1. IrBaSb$_{2}$ in Cmcm: r2SCAN+rVV10 volume of the conventional unit cell (Z = 4) 433.8 Å³
2. AlGeSe$_{3}$ in R-3: r2SCAN+D4 volume of the conventional unit cell (hexagonal axes, 30 atoms) 699.0 Å³
3. InZnNb$_{4}$Hf$_{4}$ in Cmmm: optB86b-vdW volume of the conventional unit cell (Z = 2) 388.4 Å³
4. Rb2CoSe2 in Ibam: PBEsol (remark: not the ground state) volume of the conventional unit cell (Z = 4) 599.7 Å³, volume per atom 29.98 Å³